Simulation summary

We ran HSE06+SOC on Bi2Sn4Se7 (space group C2/m) and found that its undoped Seebeck coefficient (best conducting, 300 K) is -81 μV/K, its undoped Seebeck coefficient (best conducting, 600 K) is -59 μV/K, its undoped Seebeck coefficient (best conducting, 900 K) is -43 μV/K, its undoped Seebeck coefficient (second, 300 K) is -61 μV/K, its undoped Seebeck coefficient (second, 600 K) is -84 μV/K and its undoped Seebeck coefficient (second, 900 K) is -91 μV/K.
When ZnIn₂SnSb₄ (space group I4̄2m) is calculated with r²SCAN+SOC (remark: The undoped crystal's own electrons and holes change the coefficient by 10 μV/K or more up to 10¹⁹ per cm³ at 300 K, up to 10¹⁹ at 600 K and up to 10²⁰ at 900 K, and the second set's often at heavier doping and lower temperature too. Those values, of which some even have their sign reversed, hang on the gap, and on giving electrons and holes the same relaxation time. r2SCAN usually makes a gap too narrow. HSE06 gives these bands a gap of 0.22 eV), the undoped Seebeck coefficient (300 K) is -84 μV/K, the undoped Seebeck coefficient (600 K) is -98 μV/K and the undoped Seebeck coefficient (900 K) is -89 μV/K.
We ran HSE06+SOC on InSbS4 (space group P2/m) and found that its undoped Seebeck coefficient (best conducting, 600 K) is 345 μV/K, its undoped Seebeck coefficient (best conducting, 900 K) is 72 μV/K, its undoped Seebeck coefficient (second, 600 K) is -899 μV/K, its undoped Seebeck coefficient (second, 900 K) is -611 μV/K, its undoped Seebeck coefficient (third, 600 K) is -345 μV/K and its undoped Seebeck coefficient (third, 900 K) is -241 μV/K.
When RhBi2 (space group P21/c) is calculated with HSE06+SOC, the undoped Seebeck coefficient (best conducting, 300 K) is 33 μV/K, the undoped Seebeck coefficient (best conducting, 600 K) is 28 μV/K, the undoped Seebeck coefficient (best conducting, 900 K) is -10 μV/K, the undoped Seebeck coefficient (second, 300 K) is 23 μV/K, the undoped Seebeck coefficient (second, 600 K) is 1 μV/K and the undoped Seebeck coefficient (second, 900 K) is 19 μV/K.
We ran r²SCAN+SOC on IrBiAs (space group P2₁/c) (remark: The undoped crystal's own electrons and holes change the coefficient by 10 μV/K or more up to 10¹⁸ per cm³ at 300 K, up to 10²⁰ at 600 K and up to 10²⁰ at 900 K, and the second set's often at heavier doping and lower temperature too. Those values hang on the gap, and on giving electrons and holes the same relaxation time. r2SCAN usually makes a gap too narrow. HSE06 gives these bands a gap of 0.35 eV) and found that its undoped Seebeck coefficient (best conducting, 300 K) is 182 μV/K, its undoped Seebeck coefficient (best conducting, 600 K) is 118 μV/K, its undoped Seebeck coefficient (best conducting, 900 K) is -88 μV/K, its undoped Seebeck coefficient (second, 300 K) is -71 μV/K, its undoped Seebeck coefficient (second, 600 K) is -75 μV/K and its undoped Seebeck coefficient (second, 900 K) is 73 μV/K.
We ran r²SCAN+SOC on Ag₃AsS₄ (space group Pmn2₁) (remark: The undoped crystal's own electrons and holes change the coefficient by 10 μV/K or more up to 10¹⁹ per cm³ at 900 K, and the second set's often at heavier doping and lower temperature too. Those values hang on the gap, and on giving electrons and holes the same relaxation time. r2SCAN usually makes a gap too narrow. HSE06 gives these bands a gap of 1.56 eV) and found that its undoped Seebeck coefficient (600 K) is -504 μV/K and its undoped Seebeck coefficient (900 K) is -346 μV/K.
When CaCdSn (space group P6̄2m) is calculated with r²SCAN+SOC (remark: The undoped crystal's own electrons and holes change the coefficient by 10 μV/K or more up to 10²⁰ per cm³ at 300 K, up to 10²⁰ at 600 K and up to 10²⁰ at 900 K, and the second set's often at heavier doping and lower temperature too. Those values, of which some even have their sign reversed, hang on the overlap, and on giving electrons and holes the same relaxation time. r2SCAN can close a real gap. HSE06 gives these bands no gap), the undoped Seebeck coefficient (300 K) is -69 μV/K, the undoped Seebeck coefficient (600 K) is -79 μV/K and the undoped Seebeck coefficient (900 K) is -76 μV/K.
We ran r²SCAN+SOC on CuScAs₂O₇ (space group C2) (remark: The undoped crystal's own electrons and holes change the coefficient by 10 μV/K or more up to 10¹⁹ per cm³ at 600 K and up to 10²⁰ at 900 K, and the second set's often at heavier doping and lower temperature too. Those values, of which some even have their sign reversed, hang on the gap, and on giving electrons and holes the same relaxation time. r2SCAN usually makes a gap too narrow. HSE06 gives these bands a gap of 2.11 eV; The holes are so heavy that they may hop rather than move in bands, which the calculation assumes) and found that its undoped Seebeck coefficient (600 K) is -417 μV/K and its undoped Seebeck coefficient (900 K) is -302 μV/K.
When DyPdSb (space group P6₃mc) is calculated with DFT-HSE06, the undoped Seebeck coefficient (300 K) is -13 μV/K, the undoped Seebeck coefficient (600 K) is -5 μV/K and the undoped Seebeck coefficient (900 K) is 2 μV/K.
When La₂N₂Se (space group C2/c) is calculated with HSE06+SOC, the undoped Seebeck coefficient (900 K) is 38 μV/K.
We ran r²SCAN+SOC on Cd₅ZnO₆ (space group C2/m) (remark: The undoped crystal's own electrons and holes change the coefficient by 10 μV/K or more up to 10¹⁹ per cm³ at 300 K, up to 10²⁰ at 600 K and up to 10²⁰ at 900 K, and the second set's often at heavier doping and lower temperature too. Those values, of which some even have their sign reversed, hang on the gap, and on giving electrons and holes the same relaxation time. r2SCAN usually makes a gap too narrow. HSE06 gives these bands a gap of 1.02 eV) and found that its undoped Seebeck coefficient (best conducting, 300 K) is -134 μV/K, its undoped Seebeck coefficient (best conducting, 600 K) is -56 μV/K, its undoped Seebeck coefficient (best conducting, 900 K) is -38 μV/K, its undoped Seebeck coefficient (second, 300 K) is -183 μV/K, its undoped Seebeck coefficient (second, 600 K) is -79 μV/K and its undoped Seebeck coefficient (second, 900 K) is -58 μV/K.
When AgTeSe₃ (space group C2/m) is calculated with r²SCAN+SOC (remark: The undoped crystal's own electrons and holes change the coefficient by 10 μV/K or more up to 10²⁰ per cm³ at 300 K, up to 10²⁰ at 600 K and up to 10²¹ at 900 K, and the second set's often at heavier doping and lower temperature too. Those values, of which some even have their sign reversed, hang on the overlap, and on giving electrons and holes the same relaxation time. r2SCAN can close a real gap. HSE06 gives these bands a gap of 0.16 eV), the undoped Seebeck coefficient (third, 300 K) is -75 μV/K, the undoped Seebeck coefficient (third, 600 K) is -101 μV/K and the undoped Seebeck coefficient (third, 900 K) is -129 μV/K.
We ran HSE06+SOC on Cu2InBSe4 (space group I-4) and found that its undoped Seebeck coefficient (900 K) is -640 μV/K.
When La5AgSe8 (space group I-4) is calculated with r²SCAN+SOC, the undoped Seebeck coefficient (900 K) is -243 μV/K.
When AgGaTeS (space group Cc) is calculated with r²SCAN+SOC (remark: The undoped crystal's own electrons and holes change the coefficient by 10 μV/K or more up to 10¹⁸ per cm³ at 900 K, and the second set's often at heavier doping and lower temperature too. Those values hang on the gap, and on giving electrons and holes the same relaxation time. r2SCAN usually makes a gap too narrow. HSE06 gives these bands a gap of 1.58 eV), the undoped Seebeck coefficient (best conducting, 600 K) is -389 μV/K, the undoped Seebeck coefficient (best conducting, 900 K) is -396 μV/K, the undoped Seebeck coefficient (second, 600 K) is -731 μV/K, the undoped Seebeck coefficient (second, 900 K) is -475 μV/K, the undoped Seebeck coefficient (third, 600 K) is -653 μV/K and the undoped Seebeck coefficient (third, 900 K) is -477 μV/K.
We ran r²SCAN+SOC on Y6Ge3S14 (space group P3) (remark: The undoped crystal's own electrons and holes change the coefficient by 10 μV/K or more up to 10¹⁸ per cm³ at 900 K, and the second set's often at heavier doping and lower temperature too. Those values hang on the gap, and on giving electrons and holes the same relaxation time. r2SCAN usually makes a gap too narrow. HSE06 gives these bands a gap of 1.98 eV; The holes are so heavy that they may hop rather than move in bands, which the calculation assumes) and found that its undoped Seebeck coefficient (a, 900 K) is -146 μV/K and its undoped Seebeck coefficient (c, 900 K) is -895 μV/K.
We ran HSE06+SOC on SrSnP (space group P4/nmm) and found that its undoped Seebeck coefficient (a, 300 K) is -2 μV/K, its undoped Seebeck coefficient (a, 900 K) is -9 μV/K, its undoped Seebeck coefficient (c, 300 K) is 5 μV/K, its undoped Seebeck coefficient (c, 600 K) is 9 μV/K and its undoped Seebeck coefficient (c, 900 K) is 16 μV/K.
We ran r²SCAN+SOC on HfS2 (space group Fd-3m) (remark: The undoped crystal's own electrons and holes change the coefficient by 10 μV/K or more up to 10¹⁸ per cm³ at 900 K, and the second set's often at heavier doping and lower temperature too. Those values hang on the gap, and on giving electrons and holes the same relaxation time. r2SCAN usually makes a gap too narrow. HSE06 gives these bands a gap of 1.37 eV) and found that its undoped Seebeck coefficient (600 K) is -378 μV/K and its undoped Seebeck coefficient (900 K) is -259 μV/K.
When ThAs₂ (space group Pnma) is calculated with HSE06+SOC, the undoped Seebeck coefficient (300 K) is 23 μV/K, the undoped Seebeck coefficient (600 K) is 35 μV/K and the undoped Seebeck coefficient (900 K) is 34 μV/K.
We ran r²SCAN+SOC on AuAsS (space group Pca2₁) (remark: The undoped crystal's own electrons and holes change the coefficient by 10 μV/K or more up to 10¹⁸ per cm³ at 600 K and up to 10¹⁹ at 900 K, and the second set's often at heavier doping and lower temperature too. Those values hang on the gap, and on giving electrons and holes the same relaxation time. r2SCAN usually makes a gap too narrow. HSE06 gives these bands a gap of 0.84 eV) and found that its undoped Seebeck coefficient (300 K) is -116 μV/K, its undoped Seebeck coefficient (600 K) is -31 μV/K and its undoped Seebeck coefficient (900 K) is -1 μV/K.
When SbSeI (space group Pnma) is calculated with HSE06+SOC, the undoped Seebeck coefficient (900 K) is -615 μV/K.
We ran r²SCAN+SOC on Ca2InN (space group Cmcm) (remark: The undoped crystal's own electrons and holes change the coefficient by 10 μV/K or more up to 10²¹ per cm³ at 300 K, up to 10²¹ at 600 K and up to 10²¹ at 900 K, and the second set's often at heavier doping and lower temperature too. Those values hang on the overlap, and on giving electrons and holes the same relaxation time. r2SCAN can close a real gap. HSE06 gives these bands no gap) and found that its undoped Seebeck coefficient (c, 300 K) is 14 μV/K, its undoped Seebeck coefficient (c, 600 K) is 13 μV/K and its undoped Seebeck coefficient (c, 900 K) is 10 μV/K.
We ran HSE06+SOC on SrBiS2F (space group P4/nmm) and found that its undoped Seebeck coefficient (600 K) is -152 μV/K and its undoped Seebeck coefficient (900 K) is -122 μV/K.
When CsSb2S4 (space group P-1) is calculated with r²SCAN+SOC, the undoped Seebeck coefficient (900 K) is -386 μV/K.